Calculated properties

Q: What does WC give for WFe intermetallic (Cmmm)?
A: The total magnetic moment is 0.00 μB/formula unit.

Task: estimate the DFT (r2SCAN) result for the gadolinium platinum boride GdPt3B2 (P6/mmm).
Answer: total magnetic moment 7.48 μB/formula unit